First-principles data

formula, symmetry, functional, result
Ga₅P₄Bi, R3m, DFT (PBEsol), "cell volume (hexagonal axes, 30 atoms) 663.7 Å³"
Heusler AuCuZn₂, -, r2SCAN meta-GGA, cell volume V (Z = 4) 226.2 Å³; volume per atom 14.14 Å³
beta-molybdenum monoboride, Cmcm, r2SCAN meta-GGA, cell volume V 82.39 Å³; number of atoms in the cell 8; volume per atom 10.30 Å³
tin disulfide (SnS₂), I4/m, DFT (PBEsol), unit cell volume 637.0 Å³; number of atoms in the cell 24
SrGaSiH, P3m1, r2SCAN+rVV10, unit cell volume (4 atoms) 73.92 Å³
InGaAs2, P4/mmm, PW91, unit cell volume 90.49 Å³; number of atoms in the cell 4
Na₂Mo₇N₁₂, Cm, r2SCAN meta-GGA, cell volume V 482.6 Å³; number of formula units Z 2
In₅Ga₃Se₇S, P3m1, r2SCAN+D3(BJ), unit cell volume 436.0 Å³; number of atoms in the cell 16; volume per atom 27.25 Å³
MnSnN₂, P3m1, DFT-LDA, unit cell volume 53.51 Å³; number of atoms in the cell 4
In2GaAl2As5, R3m, DFT (PBEsol), "unit-cell volume (hexagonal axes, 30 atoms) 747.9 Å³"
Te₃Se, C2/m, r2SCAN+rVV10, unit cell volume 236.6 Å³; number of atoms in the cell 8
Co₃Ga₂Sn₂, Cm, DFT (PBE), unit cell volume (14 atoms) 229.0 Å³; volume per atom 16.36 Å³